Formula  Symmetry  Functional  Result
PdInTaO6 (palladium indium tantalum oxide)  P4_2nm, no. 102  DFT-r2SCAN  mean Bader charge (Pd) 1.60 e; mean Bader charge (In) 2.04 e; mean Bader charge (Ta) 3.04 e; mean Bader charge (O) -1.11 e
RbCrP2O7  P2_1/c, no. 14  r2SCAN+U  mean Bader charge (Rb) 0.90 e; mean Bader charge (Cr) 2.03 e; mean Bader charge (P) 3.88 e; mean Bader charge (O) -1.53 e
Nb2F13 (niobium fluoride)  P-1, no. 2  r2SCAN+rVV10  mean Bader charge (Nb) 3.12 e; mean Bader charge (F) -0.48 e
TaNbO5 (tantalum niobium oxide)  Cc, no. 9  DFT-r2SCAN  mean Bader charge (Ta) 3.07 e; mean Bader charge (Nb) 2.85 e; mean Bader charge (O) -1.19 e
Li3NbSe4 (lithium niobium selenide)  Pmn2_1, no. 31  r2SCAN+rVV10  mean Bader charge (Li) 0.89 e; mean Bader charge (Nb) 1.78 e; mean Bader charge (Se) -1.11 e
Pd-Pt-Zn compound Pd5PtZn6  Immm, no. 71  DFT-r2SCAN  mean Bader charge (Pd) -0.45 e; mean Bader charge (Pt) -0.85 e; mean Bader charge (Zn) 0.51 e
K4PuO4 (potassium plutonium oxide)  P-1, no. 2  r2SCAN+rVV10  mean Bader charge (K) 0.73 e; mean Bader charge (Pu) 2.46 e; mean Bader charge (O) -1.24 e
W9CoAl3C3 (tungsten cobalt aluminum carbide)  P6_3/mmc, no. 194  DFT-r2SCAN  mean Bader charge (W) 0.23 e; mean Bader charge (Co) -2.17 e; mean Bader charge (Al) 1.83 e; mean Bader charge (C) -1.80 e
CuP10 (copper phosphide)  P-1, no. 2  r2SCAN+rVV10  mean Bader charge (Cu) 0.29 e; mean Bader charge (P) -0.03 e
C9H4ClNO4  P2_1/c, no. 14  r2SCAN+rVV10  mean Bader charge (C) 0.29 e; mean Bader charge (H) 0.10 e; mean Bader charge (O) -0.82 e; mean Bader charge (N) 0.40 e; mean Bader charge (Cl) -0.12 e
Ti-Pd-Al compound Ti4PdAl5  P4/mmm, no. 123  DFT-r2SCAN  mean Bader charge (Ti) 0.77 e; mean Bader charge (Pd) -1.78 e; mean Bader charge (Al) -0.26 e
Sr-Au-In compound SrAu5In2  Immm, no. 71  DFT-r2SCAN  mean Bader charge (Sr) 1.48 e; mean Bader charge (Au) -0.59 e; mean Bader charge (In) 0.72 e
SrPdCu2Ga  Imm2  DFT-r2SCAN  mean Bader charge (Sr) 1.40 e; mean Bader charge (Pd) -0.78 e; mean Bader charge (Cu) -0.30 e; mean Bader charge (Ga) -0.03 e
LiPaGeS4  Imma, no. 74  DFT-r2SCAN  mean Bader charge (Li) 0.91 e; mean Bader charge (Pa) 2.34 e; mean Bader charge (Ge) 0.95 e; mean Bader charge (S) -1.05 e
Ba-Au-Bi compound Ba2Au2Bi3  C2/m, no. 12  r2SCAN+rVV10  mean Bader charge (Ba) 1.25 e; mean Bader charge (Au) -0.90 e; mean Bader charge (Bi) -0.24 e
Mg-Ir-Cu-Zn compound MgIrCuZn  Pmmm, no. 47  DFT-r2SCAN  mean Bader charge (Mg) 1.61 e; mean Bader charge (Ir) -1.42 e; mean Bader charge (Cu) -0.30 e; mean Bader charge (Zn) 0.11 e
Y3CrB7 (yttrium chromium boride)  Cmcm, no. 63  DFT-r2SCAN  mean Bader charge (Y) 1.65 e; mean Bader charge (Cr) 0.90 e; mean Bader charge (B) -0.83 e
MgHgBr2 (magnesium mercury bromide)  R-3m, no. 166  r2SCAN+rVV10  mean Bader charge (Mg) 1.71 e; mean Bader charge (Hg) 0.00 e; mean Bader charge (Br) -0.86 e
Ni-Ir compound Ni2Ir  Cm, no. 8  DFT-r2SCAN  mean Bader charge (Ni) 0.19 e; mean Bader charge (Ir) -0.37 e
CsWAsO6  Ima2  DFT-r2SCAN  mean Bader charge (Cs) 0.91 e; mean Bader charge (W) 3.15 e; mean Bader charge (As) 2.96 e; mean Bader charge (O) -1.17 e
Mg-Pd-Au compound Mg5Pd2Au  Pbam, no. 55  DFT-r2SCAN  mean Bader charge (Mg) 1.52 e; mean Bader charge (Pd) -2.47 e; mean Bader charge (Au) -2.68 e
Li-La-Bi compound LiLaBi  P6_3/mmc, no. 194  r2SCAN+rVV10  mean Bader charge (Li) 0.84 e; mean Bader charge (La) 1.24 e; mean Bader charge (Bi) -2.08 e
Ca-Zn-Al compound Ca3Zn2Al7  R-3m, no. 166  DFT-r2SCAN  mean Bader charge (Ca) 1.30 e; mean Bader charge (Zn) -1.16 e; mean Bader charge (Al) -0.22 e
Ti-Co-Ru-Sn compound TiCoRuSn  F-43m, no. 216  DFT-r2SCAN  mean Bader charge (Ti) 1.40 e; mean Bader charge (Co) -0.35 e; mean Bader charge (Ru) -1.25 e; mean Bader charge (Sn) 0.20 e